{"compound": "LaY", "space_group": "P-6m2, #187", "method": "DFT-r2SCAN", "bulk resistivity × MFP, basal plane [10⁻¹⁶ Ω m²]": 14.42, "ρ × λ parallel to the c axis [10⁻¹⁶ Ω m²]": 14.57}
{"compound": "bcc Ta", "system": "-1.5% (111) biaxial strain", "method": "MS-B86bl", "bulk resistivity × MFP, basal plane [10⁻¹⁶ Ω m²]": 4.112, "ρ × λ parallel to the c axis [10⁻¹⁶ Ω m²]": 3.995, "energy relative to the unstrained structure [meV/atom]": 6.974, "average in-plane stress (tensile positive) [GPa]": -4.430}
{"compound": "AlSn2Y", "space_group": "I4/mmm, #139", "method": "DFT-r2SCAN", "bulk resistivity × MFP, basal plane [10⁻¹⁶ Ω m²]": 13.27, "ρ × λ parallel to the c axis [10⁻¹⁶ Ω m²]": 17.35}
{"compound": "Al3Ca2Pd", "space_group": "R-3m, #166", "method": "DFT-PBEsol", "bulk resistivity × MFP, basal plane [10⁻¹⁶ Ω m²]": 12.07, "ρ × λ parallel to the c axis [10⁻¹⁶ Ω m²]": 13.62, "Poisson's ratio (Hill)": 0.228, "polycrystalline longitudinal sound velocity [km/s]": 6.035, "S-wave velocity of the polycrystalline material [km/s]": 3.583, "θD^el [K]": 437.2}
{"compound": "Pd", "space_group": "R-3m, #166", "method": "SG4", "bulk resistivity × MFP, basal plane [10⁻¹⁶ Ω m²]": 3.909, "ρ × λ parallel to the c axis [10⁻¹⁶ Ω m²]": 7.371, "energy relative to the face-centred cubic (fcc) structure [meV/atom]": 19.25}
{"compound": "AuCa2Sr", "space_group": "P4mm, #99", "method": "DFT-r2SCAN", "bulk resistivity × MFP, basal plane [10⁻¹⁶ Ω m²]": 18.48, "ρ × λ parallel to the c axis [10⁻¹⁶ Ω m²]": 20.32}
{"compound": "Al2InRh", "space_group": "I-4m2, #119", "method": "DFT-r2SCAN", "bulk resistivity × MFP, basal plane [10⁻¹⁶ Ω m²]": 11.68, "ρ × λ parallel to the c axis [10⁻¹⁶ Ω m²]": 16.40}
{"compound": "AgAl2PdTi2", "space_group": "P-6m2, #187", "method": "DFT-PBEsol", "bulk resistivity × MFP, basal plane [10⁻¹⁶ Ω m²]": 30.83, "ρ × λ parallel to the c axis [10⁻¹⁶ Ω m²]": 4.491, "Poisson's ratio (Hill)": 0.324, "polycrystalline longitudinal sound velocity [km/s]": 5.675, "S-wave velocity of the polycrystalline material [km/s]": 2.894, "θD^el [K]": 387.0}
{"compound": "AgInZr", "space_group": "P63/mmc, #194", "method": "DFT-PBEsol", "bulk resistivity × MFP, basal plane [10⁻¹⁶ Ω m²]": 33.38, "ρ × λ parallel to the c axis [10⁻¹⁶ Ω m²]": 4.970, "Poisson's ratio (Hill)": 0.282, "polycrystalline longitudinal sound velocity [km/s]": 4.608, "S-wave velocity of the polycrystalline material [km/s]": 2.540, "θD^el [K]": 311.6}